formula & symmetry & method & remark & dominant Raman peak position (HSE06, 150–450 cm⁻¹ window) [cm^-1] \\
\hline
CuCdGaS3 & Cm & HSE & with a line 80% as strong at 313 cm⁻¹ & 254 \\